Within r2SCAN, orthorhombic SnGeSi4 in Imm2 (remark: without LO-TO splitting) is found to have a highest Γ-point phonon frequency of 465 cm^-1. HfSeH2 in R3m (-1.5% biaxial strain in the (0001) plane) was studied in PBEsol (remark: without LO-TO splitting), where its highest Γ-point phonon frequency equals 1461 cm^-1.